Fe1 Si1 (P2<sub>1</sub>/c), uniaxial strain ∥ [100]: +1.6% / PBEsol+DMFT / Sommerfeld coefficient 9.090 mJ/(mol K²); vs experiment: Fe1 Si1 (cubic, P213): Sommerfeld coefficient 5.1 mJ/(mol K²) (linear term below 0.1 K, from defect-induced carriers)
Mo1 Pt2 (Immm), +1% (010) biaxial strain / PBEsol+DMFT / Sommerfeld coefficient 4.905 mJ/(mol K²)
Ba1 Pb2 Rh3 (P6/mmm) / PBEsol+DMFT / Sommerfeld coefficient 7.362 mJ/(mol K²)
Ti2SnN (P63/mmc) / PBEsol+DMFT / Sommerfeld coefficient 8.744 mJ/(mol K²)
B6 Mg1 V2 (P6/mmm) / PBEsol+DMFT / Sommerfeld coefficient 7.560 mJ/(mol K²)
La1 Mo1 O4 (C2/c) / PBEsol+DMFT / Sommerfeld coefficient 47.874 mJ/(mol K²)
Al1 Fe1 Os1 Ti1 (F-43m), +2.4% (001) biaxial strain / PBEsol+DMFT / Sommerfeld coefficient 14.316 mJ/(mol K²)
As1 La1 Mo1 N1 (P4/nmm) / PBEsol+DMFT / Sommerfeld coefficient 7.240 mJ/(mol K²)
Ti6Al2C (Fm-3m), (111) surface, 4.7 Å film / PBEsol+DMFT / Sommerfeld coefficient 55.161 mJ/(mol K²)
Fe2 Ni1 Ru6 Sc3 (R-3m) / PBEsol+DMFT / Sommerfeld coefficient 88.20 mJ/(mol K²)
B1 C1 Ti1 (P6<sub>3</sub>/mmc), in the unit cell of ScBC / PBEsol+DMFT / Sommerfeld coefficient 5.463 mJ/(mol K²)
ordered Hf<sub>0.5</sub>Ti<sub>0.5</sub>Al (P4/mmm), shear strain of +4.5% between the [001] and [110] directions / PBEsol+DMFT / Sommerfeld coefficient 4.654 mJ/(mol K²)
Co6 Sc4 Ta1 Ti1 (I4/mmm) / PBEsol+DMFT / Sommerfeld coefficient 48.20 mJ/(mol K²)
Hf1 N4 V3 (Pm-3m) / PBEsol+DMFT / Sommerfeld coefficient 33.056 mJ/(mol K²)
L12 Ni<sub>3</sub>Si / PBEsol+DMFT / Sommerfeld coefficient 7.152 mJ/(mol K²)
Hf5TiS6 (P-62m), +1% biaxial strain in the (0001) plane / PBEsol+DMFT / Sommerfeld coefficient 1.98 mJ/(mol K²)
VO (P63mc) / PBEsol+DMFT / Sommerfeld coefficient 10.748 mJ/(mol K²)
Ti3RuCN3 (Pmm2) / PBEsol+DMFT / Sommerfeld coefficient 5.552 mJ/(mol K²)
Cd1 N4 Ni1 Sn2 (I-4), 1/1 SL / PBEsol+DMFT / Sommerfeld coefficient 27.640 mJ/(mol K²)
Ir5 Ni7 (P3m1) / PBEsol+DMFT / Sommerfeld coefficient 60.41 mJ/(mol K²)
PdO2F5 (P1), at 1 GPa / PBEsol+DMFT / Sommerfeld coefficient 37.256 mJ/(mol K²)
N5 Ta4 Ti1 (P-6m2) / PBEsol+DMFT / Sommerfeld coefficient 7.93 mJ/(mol K²)
Co3 Cr2 Ta6 V1 (Immm) / PBEsol+DMFT / Sommerfeld coefficient 46.15 mJ/(mol K²)
V3 W5 (Im-3m), in the unit cell of Nb<sub>3</sub>W<sub>5</sub> / PBEsol+DMFT / Sommerfeld coefficient 13.112 mJ/(mol K²)